Calculated properties

With Boltzmann equation in the hybrid HSE06, we obtain for Cs2MnTe2 in Ibam (temperature: 300) (remark: without scattering by spins) a HSE06-BTE ⟨κl⟩ at 300 K of 0.54 W/(m K), a lowest directional lattice thermal conductivity at 300 K from the Boltzmann transport equation with HSE06 of 0.37 W/(m K) and a ratio of κL along the most conductive direction to that along the least conductive at 300 K (Boltzmann transport, HSE06) of 2.30.

With Boltzmann equation in the hybrid HSE06, we obtain for K2AgGaAs2 in Ibam (temperature: 300) a HSE06-BTE ⟨κl⟩ at 300 K of 0.81 W/(m K), a lowest directional lattice thermal conductivity at 300 K from the Boltzmann transport equation with HSE06 of 0.57 W/(m K), a ratio of κL along the most conductive direction to that along the least conductive at 300 K (Boltzmann transport, HSE06) of 1.89, an avg. phonon linewidth/frequency (300 K, BTE, HSE06) of 5.60 % and a coherence (tunnelling) conductivity normalised to total κL at 300 K (HSE06 + BTE) of 18.00 %.